Computed values

Q: What does GGA-PBEsol give for strontium metavanadate (C2/m)?
A: The harmonic average of the effective mass of holes over crystal directions is 1.494 m_e, the shear modulus (VRH average) is 46.17 GPa, the Hill Young's modulus EH is 115.9 GPa, the transverse acoustic velocity vT in polycrystalline form is 3.359 km s⁻¹ and the Debye temperature ΘD from the average sound velocity is 474.0 K.

Task: estimate the PBEsol+D3(BJ) result for C4H12CuN2O4 (P21/c) (at p = 0.5 GPa).
Answer: harmonic average of the effective mass of holes over crystal directions 5.003 m_e and maximum site-projected spin moment 0.555 Bohr magnetons

Q: What does rev-vdW-DF2 give for aluminum monosulfide (P63/mmc)?
A: The harmonic average of the effective mass of holes over crystal directions is 0.601 m_e.

Task: estimate the r2SCAN meta-GGA result for Li3TaNb2Co3Al3 (Cc) (remark: doubtful: the gap is so narrow that the bands may be inverted).
Answer: harmonic average of the effective mass of holes over crystal directions 0.861 m_e

Q: What does GGA-PBEsol give for barium molybdate (P21/m)?
A: The harmonic average of the effective mass of holes over crystal directions is 3.203 m_e, the shear modulus (VRH average) is 15.20 GPa, the Hill Young's modulus EH is 40.34 GPa, the Voigt-Reuss-Hill Poisson ratio ν_VRH is 0.327, the isotropic aggregate VP is 3.483 km s⁻¹ and the transverse acoustic velocity vT in polycrystalline form is 1.767 km s⁻¹.

Task: estimate the vdW-DF result for Ca4AsSe2Cl (I4/mmm) (remark: doubtful).
Answer: harmonic average of the effective mass of holes over crystal directions 0.654 m_e

Task: estimate the r2SCAN meta-GGA result for LaGaSe2 (R-3m).
Answer: harmonic average of the effective mass of holes over crystal directions 0.293 m_e

Task: estimate the GGA-PBEsol result for magnesia (Pm-3m).
Answer: harmonic average of the effective mass of holes over crystal directions 1.144 m_e

Q: What does GGA-PBEsol give for Ga5Al3As8 (R3m)?
A: The harmonic average of the effective mass of holes over crystal directions is 0.139 m_e.

Q: What does r2SCAN+rVV10 give for SrPb2Te3 (P-3m1)?
A: The harmonic average of the effective mass of holes over crystal directions is 0.251 m_e.

Q: What does rVV10 give for C16H11BrO (P21/c) (at p = 0.5 GPa)?
A: The harmonic average of the effective mass of holes over crystal directions is 3.806 m_e.

Task: estimate the r2SCAN meta-GGA result for BaSrScBiO6 (R3) (remark: doubtful).
Answer: harmonic average of the effective mass of holes over crystal directions 2.684 m_e

Q: What does r2SCAN meta-GGA give for BaCaS4 (P2/c)?
A: The harmonic average of the effective mass of holes over crystal directions is 0.715 m_e and the largest normal-mode wavenumber at the simulation cell's Brillouin-zone center is 470.7 cm^-1.

Task: estimate the rSCAN result for YMoN3 (Ama2).
Answer: harmonic average of the effective mass of holes over crystal directions 0.821 m_e

Task: estimate the vdW-DF result for Bi2PbSnO6 (R3).
Answer: harmonic average of the effective mass of holes over crystal directions 1.462 m_e

Task: estimate the mTASK result for half-Heusler VCoGe.
Answer: harmonic average of the effective mass of holes over crystal directions 1.302 m_e